Computed values

According to r2SCAN meta-GGA, Sr<sub>2</sub>Zn<sub>3</sub>Ga<sub>4</sub>Al (P-4m2) has a nearest neighbours (Zn–Ga) of 2.54 Å, a nearest neighbours (Ga–Al) of 2.62 Å and a nearest neighbours (Sr–Zn) of 3.28 Å.